First-principles data

YScO3 (yttrium scandium oxide) (space group Ibca, #73), O 1s, reference: IrO2, in space group 136 by DFT (r2SCAN) → binding energy from the valence band top 527.57 eV, binding energy shift -2.43 eV, initial state part of the shift -4.06 eV, screening part of the shift 1.63 eV
Ti8Pd3Ag intermetallic (space group P4/mmm, #123) by DFT (r2SCAN) → states at the Fermi level per eV per atom of its element (Ti 3d) 0.63, states at the Fermi level per eV per atom of its element (Pd 4d) 0.22, states at the Fermi level per eV per atom of its element (Ag 4d) 0.053
Ba2SrIn2As4 (space group C2/m), +1.6% biaxial strain in the (001) plane by PET-OMat-S (machine-learned potential) → volume 31.7 Å³/atom
Sc2AuAl2 intermetallic (space group P4/mbm, #127) by DFT (r2SCAN) → field gradient Vzz (Sc) -3.12 ×10²¹ V/m², field gradient's asymmetry (Sc) 0.18, quadrupole coupling size (Sc) 16.6 MHz, highest NQR line (Sc) 3.55 MHz, field gradient Vzz (Al) -1.54 ×10²¹ V/m², field gradient's asymmetry (Al) 0.04
Mn4Pd5Pt intermetallic (space group C2/m, #12) by DFT (r2SCAN) → bulk modulus 155 GPa
Li5CrBr8 (lithium chromium bromide) (space group Cmmm, #65) by r²SCAN with spin–orbit coupling → spin magnetisation 0.11 T
altaite (PbTe) by a fit to the RPA's screening (on r²SCAN's bands) → inverse range of the screening 1.15 Å⁻¹
amorphous Hf76Ta17Zr7 oxide by r²SCAN+rVV10 (remark: a learned potential made the glass; this method failed its lab check; its conductivities tend to be low) → Allen-Feldman thermal conductivity at 300 K 0.858 W/(m K), thermal diffusivity at 300 K 0.339 mm²/s
TbP (space group Fm-3m), holes by r²SCAN with spin–orbit coupling (remark: The undoped crystal's own electrons and holes change the coefficient by 10 μV/K or more up to 10²⁰ per cm³ at 300 K, up to 10²¹ at 600 K and up to 10²¹ at 900 K, and the second set's often at heavier doping and lower temperature too. Those values, of which some even have their sign reversed, hang on the overlap, and on giving electrons and holes the same relaxation time. r2SCAN can close a real gap. In the DFT code and without spin-orbit coupling, HSE06 gives these bands no gap) → highest power factor over relaxation time (300 K) 1.0 ×10¹⁰ W/(m K² s), highest power factor over relaxation time (600 K) 4.3 ×10¹⁰ W/(m K² s), highest power factor over relaxation time (900 K) 9.6 ×10¹⁰ W/(m K² s)
Y8BTe3Se3 (space group R-3m, #166) by r²SCAN+rVV10 → energy of formation -1.50 eV/atom
Zn5Se4S (space group P3m1) by DFT (r2SCAN) → elastic constant (C11) 110 GPa, elastic constant (C12) 50.4 GPa, elastic constant (C13) 38.1 GPa, elastic constant (C33) 131 GPa, elastic constant (C44) 25.4 GPa, elastic constant (C14) -0.3 GPa
PtTe (platinum telluride) (space group R-3m, #166) by r²SCAN+rVV10 → bulk modulus 53 GPa
BeRb2GeBr6 (space group R3, #146) by r²SCAN+rVV10 → band centre from the valence band top (filled shells, Br 4p) -2.27 eV
Ca6Si2O (space group P21/c, #14) by DFT (r2SCAN) → electrons outside the atoms per formula unit 0.98
LiSr2AlC4N8 (space group C2/c, #15) by DFT (r2SCAN) → mean electron mass 0.87 m_e
TlScSnS3 (thallium scandium tin sulfide) (space group Cmcm, #63) by hybrid DFT (HSE06) → calculated least direct gap 1.66 eV, calculated band gap with spin-orbit coupling 0.67 eV, calculated least direct gap with spin-orbit coupling 1.59 eV
HfCoSi (hafnium cobalt silicide) (space group P4/nmm, #129), neutral antisite Si on the Co sublattice, 24-atom cell, from the pure elements by hybrid DFT (HSE06) (remark: doubtful: it includes the strain energy of another functional's geometry) → defect formation energy 0.78 eV
Ag2ZnAuCl6 (silver zinc gold chloride) (space group P1, #1) by r²SCAN+rVV10 → calculated least direct gap 0.79 eV, calculated band gap with spin-orbit coupling 0.73 eV
NaV(SO4)2 (space group C2/m), at 300 K by r²SCAN+U → median speed (heat carriers along the best direction) 2.5 km/s
RbBaHgSb (rubidium barium mercury antimonide) (space group P4/nmm, #129) by the RPA on formation and cohesion (on r²SCAN's orbitals) → formation energy by the RPA -0.76 eV per atom
Ca19Ag8N7 (calcium silver nitride) (space group Fm-3m, #225) by DFT (r2SCAN) → plasma frequency 2.03 eV, rms Fermi velocity 2.56 ×10⁵ m/s, resistivity times mean free path 32.9 ×10⁻¹⁶ Ω m²
RbTlAsS3 (space group C2/m) by r²SCAN+rVV10 → field gradient Vzz (As) 3.16 ×10²¹ V/m², field gradient's asymmetry (As) 0.77, quadrupole coupling size (As) 23.7 MHz, highest NQR line (As) 13.0 MHz
AuAlTe2 (gold aluminum telluride) (space group Ibam, #72), p-type conduction by HSE06 with spin–orbit coupling → highest power factor over relaxation time (300 K) 3.5 ×10¹⁰ W/(m K² s), highest power factor over relaxation time (600 K) 10 ×10¹⁰ W/(m K² s), highest power factor over relaxation time (900 K) 19 ×10¹⁰ W/(m K² s)
Hf2Cd (space group I4/mmm), (101) surface, ending in half a plane of Cd over Hf by DFT (r2SCAN) → tensile surface stress averaged over directions 1.4 N/m